First-principles data

AgAsSe2 (P-1) by r2SCAN+rVV10 => volume of the conventional unit cell (24 atoms) 592.3 Å³
Cd2Ge2As3N (C2) by r²SCAN => volume of the conventional unit cell (Z = 2) 345.6 Å³, volume per atom 21.60 Å³